## Hf2VS2Se4 [Cm]
vdW-DF2 results
remark: doubtful: it includes the strain energy of another functional's geometry
formation energy: -1.15 eV/atom

## CsCl-type NpAs [Pm-3m]
rVV10 results
formation energy: -0.68 eV/atom

## NaCl-type thorium nitride
DFT-r2SCAN results
formation energy: -1.73 eV/atom
lab value: formation enthalpy -90.6 kcal/mol, or -1.96 eV/atom (298 K, derived using literature Th3N4 formation enthalpy and assumed heat capacity change, N2 equilibrium pressure)

## Cs2Ni3Se4 [Fmmm]
r2SCAN+rVV10 results
formation energy: -0.78 eV/atom

## Ta2Ni2Au [P4/mbm]
DFT-r2SCAN results
formation energy: -0.20 eV/atom

## Cr5Ge3 [I4/mcm]
AM05 results
formation energy: -0.06 eV/atom

## FeRhAl2 [P4/mmm]
DFT-r2SCAN results
formation energy: -0.66 eV/atom

## V5WSi2 [Pmn21]
DFT-r2SCAN results
formation energy: -0.48 eV/atom